Computed values

Task: estimate the HSE06 with spin–orbit coupling result for electrons in Y₄Te₃Se₄ in C2/m.
Answer: Seebeck coefficient at 600 K (doping 1e+18 per cm³) -689 μV/K, Seebeck coefficient at 600 K (doping 1e+19 per cm³) -491 μV/K, Seebeck coefficient at 600 K (doping 1e+20 per cm³) -297 μV/K and Seebeck coefficient at 600 K (doping 1e+21 per cm³) -112 μV/K

Task: estimate the HSE06 with spin–orbit coupling result for electrons in calcite-type scandium borate in R3̄c.
Answer: Seebeck coefficient at 600 K (doping 1e+18 per cm³) -724 μV/K, Seebeck coefficient at 600 K (doping 1e+19 per cm³) -526 μV/K, Seebeck coefficient at 600 K (doping 1e+20 per cm³) -330 μV/K and Seebeck coefficient at 600 K (doping 1e+21 per cm³) -150 μV/K